Computed values

Rb3Ag(CN)2 (P-3m1); r2SCAN; unit-cell volume (Z = 1) 211.3 Å³
V₂CAs MAX phase; vdW-DF3-opt2; unit-cell volume 93.84 Å³; number of formula units Z 2; volume per atom 11.73 Å³
barium iron tantalate (Fm-3m); CHGNet 0.3.0 (machine-learned potential) (remark: not the ground state); unit-cell volume 551.2 Å³; number of atoms in the cell 40
Sc5AlN6 (C2/m); PBE; unit cell volume (24 atoms) 265.5 Å³
BaCaCuSb₂ (Cmc2₁); r²SCAN+rVV10; volume of the conventional unit cell (Z = 4) 599.4 Å³
hafnium disulphide (R-3m); PET-MAD-S 1.6+D3(BJ) (machine-learned potential); volume of the unit cell (hexagonal axes) 204.8 Å³; number of formula units Z 3; volume per atom 22.76 Å³
Hf₂Ta₂TeSe (Pmma); PBE; unit cell volume 286.0 Å³; number of formula units Z 2
Np2SbAs (R-3m); r2SCAN; volume of the unit cell (hexagonal axes, 12 atoms) 349.8 Å³; volume per atom 29.15 Å³
antifluorite Li2Se (Fm-3m); PBEsol; cell volume V 210.3 Å³; number of formula units Z 4
Lu₂Pd₂Pb (Cmmm); r²SCAN+rVV10; volume of the conventional unit cell (10 atoms) 214.4 Å³; volume per atom 21.44 Å³
cubic potassium bismuthide (Fm-3m); PBEsol; volume of the conventional unit cell 621.6 Å³; number of formula units Z 4
KMnSbI₆ (P312); PBEsol; unit cell volume 374.0 Å³; number of formula units Z 1; volume per atom 41.56 Å³
Hf₃Pt₄Sb₄ (I-42m); r2SCAN; cell volume V (Z = 2) 503.4 Å³
Ga2ScInO6 (R3); MACE-MPA-0+D3(BJ) (machine-learned potential); volume of the unit cell (hexagonal axes) 331.9 Å³; number of formula units Z 3
Rb4Ge(P2Se6)2 (Pca21); LDA; cell volume (84 atoms) 2302 Å³
K₂InPuBr₆ (P2₁/c); r²SCAN+U; conventional cell volume (20 atoms) 740.2 Å³